First-principles data

Crystal, Functional, Remark, Result
PbS(110)/BaBiO3(10-1) junction, r2SCAN+rVV10, -, work of separation per unit area 0.906 J/m^2; shortest interatomic distance across the interface 1.66 angstrom; interfacial dipole 0.166 eV
"YN(100)/Y2Ti2O7(110) junction, lattice match 2", r2SCAN+rVV10, -, work of separation per unit area 1.61 J/m^2; shortest interatomic distance across the interface 1.92 angstrom; interfacial dipole -0.503 eV
YOF(0001)–Cu3Au(111) interface, r2SCAN+rVV10, this method failed a lab check: a work of adhesion's change between two substrates, interface separation energy 0.43 J/m^2; work of adhesion (limited to the metal's work of cohesion) 0.43 J/m^2; angle of contact 137 deg
ZrTe(10-11)/rhombohedral Ga2O3(10-11) junction, r2SCAN+rVV10, this method failed a lab check: work of separation, work of separation per unit area 2.55 J/m^2
cubic PbTiO3(110)/trigonal Si3N4(10-10) junction, r2SCAN+rVV10, -, work of separation per unit area 3.30 J/m^2; shortest interatomic distance across the interface 1.64 angstrom; interfacial dipole -2.20 eV
orthorhombic CaSnO3(100)/SiGe(110) junction, r2SCAN+rVV10, -, work of separation per unit area 2.51 J/m^2; shortest interatomic distance across the interface 1.64 angstrom; interfacial dipole -0.356 eV
Au(111)/LiRhO2(0001) junction, r2SCAN+rVV10, this method failed a lab check: work of separation, work of separation per unit area 0.894 J/m^2
P4/nmm BiOBr(001) on Fd-3m Si(100), r2SCAN+rVV10, -, work of separation per unit area 0.223 J/m^2; shortest interatomic distance across the interface 3.00 angstrom; interfacial dipole -0.915 eV
Hf(10-11)/Ta2C(01-11) junction, r2SCAN+rVV10, -, work of separation per unit area 4.90 J/m^2; shortest interatomic distance across the interface 2.29 angstrom; work function of the film minus that of the substrate -0.39 eV
anatase-structured TiO2(101)–Rh(111) interface, r2SCAN+rVV10, this method failed a lab check: a work of adhesion's change between two substrates, interface separation energy 1.16 J/m^2; work of adhesion (limited to the metal's work of cohesion) 1.16 J/m^2; angle of contact 124 deg
Tm2O2S(0001)/MoO3(100) junction, r2SCAN+rVV10, -, work of separation per unit area 0.334 J/m^2; shortest interatomic distance across the interface 2.48 angstrom; interfacial dipole -0.933 eV
LaZn(100)/Bi2TeO6(010) junction, r2SCAN+rVV10, this method failed a lab check: work of separation, work of separation per unit area 3.54 J/m^2
Te(10-10)/AlInP2(001) [zincblende (100)] junction, r2SCAN+rVV10, -, work of separation per unit area 0.806 J/m^2; shortest interatomic distance across the interface 2.51 angstrom; interfacial dipole 0.639 eV
Sc3InN(100)/ZrC(100) junction, r2SCAN+rVV10, -, work of separation per unit area 2.19 J/m^2; shortest interatomic distance across the interface 2.29 angstrom; work function of the film minus that of the substrate -0.707 eV
SrBi2O4(100)/Ba2ZrO4(001) junction, r2SCAN+rVV10, -, work of separation per unit area 0.37 J/m^2; shortest interatomic distance across the interface 3.07 angstrom; interfacial dipole 0.06 eV
SrZn2As2(0001)/RbErS2(0001) junction, r2SCAN+rVV10, -, work of separation per unit area 0.26 J/m^2; shortest interatomic distance across the interface 3.63 angstrom; interfacial dipole 1.72 eV